First-principles data

tetragonal Ti4CN3 (I4/mmm, No. 139) by PET-OMat-S (machine-learned potential) -> unit cell volume (16 atoms) 156.2 Å³
tetragonal Sn2Mn2La (I4/mmm, No. 139) by r²SCAN (remark: not the ground state) -> volume of the conventional unit cell (Z = 2) 241.8 Å³, volume per atom 24.18 Å³